DFT results

Crystal	Space group	Method	Result
ordered HgSe0.6Te0.4	Imm2	DFT-PBEsol	unit-cell volume 620.1 Å³; number of atoms in the cell 20
Hf3 O8 Sn1	I-42m	DFT-PBEsol	unit-cell volume (24 atoms) 266.9 Å³; volume per atom 11.12 Å³
O4 Rb4 Ru1	C2/m	DFT-HSE06	cell volume 390.4 Å³; number of formula units Z 2; volume per atom 21.69 Å³
lanthanum aluminum germanide (LaAlGe)	I4_1md	DFT-PBEsol	conventional cell volume 273.7 Å³; number of atoms in the cell 12
Au1 O2 Rb1	Cmcm	MACE-MPA-0 (machine-learned potential)	cell volume 372.1 Å³; number of atoms in the cell 16
Cs2HgCl	Cmcm	DFT-r2SCAN	unit cell volume 759.6 Å³; number of atoms in the cell 16; volume per atom 47.47 Å³
dysprosium monosulfide (DyS)	Fm-3m	DFT-r2SCAN	unit-cell volume (Z = 4) 166.7 Å³; volume per atom 20.84 Å³
Ge5 S2 Se1 Te2	I4mm	DFT-r2SCAN	cell volume V (20 atoms) 480.4 Å³; volume per atom 24.02 Å³